PBEsol+DMFT gives tetragonal V₂Ni₁₀AsP [I4/mmm, No. 139] an electronic heat capacity coefficient γ of 79.24 mJ/(mol K²).
PBEsol+DMFT gives a (112̄0)-oriented surface of rhombohedral V₂CS [R3̄m, No. 166] (6.1 Å film) an electronic heat capacity coefficient γ of 16.084 mJ/(mol K²).
PBEsol+DMFT gives tetragonal Pt₄Pd₄Zn [I4/mmm, No. 139] an electronic heat capacity coefficient γ of 27.288 mJ/(mol K²).
PBEsol+DMFT predicts that orthorhombic Zr₂Ti₄FeAs₂ [Amm2, No. 38] has an electronic heat capacity coefficient γ of 27.927 mJ/(mol K²).
PBEsol+DMFT predicts that cubic Cr₆AlGe [Pm3̄, No. 200] has an electronic heat capacity coefficient γ of 19.352 mJ/(mol K²).
PBEsol+DMFT predicts that cubic Co₆SiGe [Fm3̄m, No. 225] has an electronic heat capacity coefficient γ of 79.552 mJ/(mol K²).
PBEsol+DMFT predicts that a (112̄0)-oriented surface of hexagonal MoRu₂Co [P6̄m2, No. 187] (8.1 Å film) has an electronic heat capacity coefficient γ of 42.04 mJ/(mol K²).
PBEsol+DMFT gives tetragonal TiIr₂Ga [I4/mmm, No. 139] (-2% uniaxial strain along [001]) an electronic heat capacity coefficient γ of 2.424 mJ/(mol K²).